Calculated properties

We ran r2SCAN on a random alloy of Sc0.5Y0.5Al3 in Pm-3m and found that its avg. NN spacing (Sc–Al) is 2.92 Å and its avg. NN spacing (Y–Al) is 2.98 Å. We ran r2SCAN+U on a random substitutional alloy of V1.5In0.5O3 in No. 15 and found that its avg. NN spacing (V–O) is 2.04 Å and its avg. NN spacing (In–O) is 2.17 Å. When a random substitutional alloy of Ir0.254Ag0.746 in No. 225 is calculated with r2SCAN, the average Ir–Ir nearest-neighbor distance is 2.68 Å, the avg. NN spacing (Ir–Ag) is 2.89 Å and the average Ag–Ag nearest-neighbor distance is 2.86 Å. We ran r2SCAN on a random substitutional alloy of Ag0.75Cu1.25CdGeS4 in No. 31 and found that its avg. NN spacing (Ag–S) is 2.52 Å and its avg. NN spacing (Cu–S) is 2.31 Å. We ran r2SCAN+U on a random alloy of Ca0.625Sr0.375V4O9 in P4/n and found that its avg. NN spacing (Ca–O) is 2.45 Å and its avg. NN spacing (Sr–O) is 2.55 Å.